[LDA] Mg2ZnO3(010) surface (Ama2, no. 40), 7.9 Å film (remark: doubtful: it includes the strain energy of another functional's geometry): surface energy = 0.92 J/m2
[r2SCAN+rVV10 with HSE06 band edges] WSeS on HfS2 (remark: this method failed a lab check: barrier for holes): hole barrier from the lower sheet into the upper = -0.965 eV
[r²SCAN] Nb3W3Mn7 (R3m): bulk modulus = 154 GPa
[r2SCAN+U] Ba3FeRhO6 (R-3c), at 300 K: frequency below which heat is carried (50%) = 57 cm-1, frequency below which heat is carried (90%) = 198 cm-1
[r²SCAN] nickel-titanium glass (50 at.% Ni and 50 at.% Ti) (remark: a learned potential made the glass): density = 6.54 g/cm³
[HSE06+BSE] Li2PdO2 (Immm, no. 71): energy of the lowest bright exciton = 3.222 eV
[r²SCAN] VNi3 in contact with GaN(10-10): interface energy = 1.89 J/m²
[r2SCAN+rVV10] NbS2 contact to monolayer ZrS3: unrelaxed work of separation = 0.282 J/m², spacing = 3.28 Å, work function of the contact = 6.27 eV, change of vacuum level on adding the sheet = -0.230 eV
[optB88-vdW] ordered Cd0.125Zn0.875Se0.25Te0.75 (Pmm2, no. 25), +0.8% biaxial strain in the (010) plane: calculated smallest direct gap = 0.927 eV
[HSE06 + SOC] BaSrF4 (I41/amd), holes (remark: The holes are so heavy that they may hop rather than move in bands, which the calculation assumes): Seebeck coefficient at 600 K (doping 1e+18 per cm³) = 871 μV/K, Seebeck coefficient at 600 K (doping 1e+19 per cm³) = 673 μV/K, Seebeck coefficient at 600 K (doping 1e+20 per cm³) = 474 μV/K, Seebeck coefficient at 600 K (doping 1e+21 per cm³) = 275 μV/K
[r2SCAN+rVV10] β1-trinickel silicide(221) surface, no spin: work function = 4.79 eV
[r²SCAN] CaAlH5 (calcium pentahydridoaluminate) (P2_1/c, no. 14), at 600 K: cubic forces at classical thermal displacements percent of harmonic = 26, four phonon percent of heat carrying phonons scattering = 15, tunnelling percent of conductivity = 30